compound; space group; system; functional; remark; result
tetragonal YCo₂Si₂; I4/mmm; (100) slab, thickness t = 5.7 Å; r2SCAN; -; mean density of states in a window of roughly ±0.2 eV centred on EF 0.800 states/eV per atom
tetragonal BaMn₂Bi₂; I4/mmm; (101) slab, thickness t = 8.6 Å; HSE06; not the ground state; "mean density of states in a window of roughly ±0.2 eV centred on EF 0.206 states/eV per atom; spin polarization P close to the Fermi level -14.15 %; highest spin magnetic moment among all atomic sites 4.461 μ_B"
tetragonal Mo₄CoP; I422; in the Ta₄CoP lattice; TM; -; mean density of states in a window of roughly ±0.2 eV centred on EF 1.121 states/eV per atom
tetragonal Ti₃MoRu₃Co; P4mm; -; HSE06; -; "mean density of states in a window of roughly ±0.2 eV centred on EF 0.275 states/eV per atom; spin polarization P close to the Fermi level 9.33 %; highest spin magnetic moment among all atomic sites 1.930 μ_B"
hexagonal Hf₄C₂AsS; P-6m2; -; PBEsol; -; "mean density of states in a window of roughly ±0.2 eV centred on EF 0.330 states/eV per atom; G_VRH 123.2 GPa; Young's modulus (Voigt–Reuss–Hill average) 302.4 GPa; single-crystal elastic constant C11 311.3 GPa; single-crystal elastic constant C12 98.80 GPa; single-crystal elastic constant C13 128.8 GPa"
TaPt2S4Te2; C2/m; -; BEEF-vdW; -; mean density of states in a window of roughly ±0.2 eV centred on EF 0.631 states/eV per atom
tetragonal MoPt₄Ni₃; I4/mmm; under 1.5 GPa; PBEsol; -; mean density of states in a window of roughly ±0.2 eV centred on EF 1.341 states/eV per atom
Hf5W2; R-3m; -; HSE06; doubtful: the cells may differ in a second way, such as a distortion that only some of them made, so their differences needn't come from the stated change; mean density of states in a window of roughly ±0.2 eV centred on EF 0.687 states/eV per atom